Calculated properties

| compound | space group | method | result |
|---|---|---|---|
| In6BiSbTe4 | C2/m | HSE06 | conventional cell volume (Z = 2) 710.3 Å³ |
| trigonal yttrium oxysulphide | - | r2SCAN+rVV10 | unit cell volume (Z = 1) 81.50 Å³ |
| AgLaTe2 | R-3m | r2SCAN | unit cell volume (hexagonal axes) 380.9 Å³; number of atoms in the cell 12; volume per atom 31.74 Å³ |
| Zn14InGa3O20 | P21/m | r2SCAN | unit cell volume 883.9 Å³; number of formula units Z 2 |
| triclinic V2Ni5Pt2 | P-1 | r2SCAN | volume of the conventional unit cell (9 atoms) 108.7 Å³ |
| SrCa3Sn2O8 | Pm | r2SCAN0 | cell volume V 185.4 Å³; number of formula units Z 1 |
| tetragonal TaNb2Al | P42/mmc | r2SCAN | unit-cell volume 139.3 Å³; number of atoms in the cell 8 |
| zircon-type BTaO4 | - | PBEsol | unit-cell volume (24 atoms) 211.9 Å³; volume per atom 8.830 Å³ |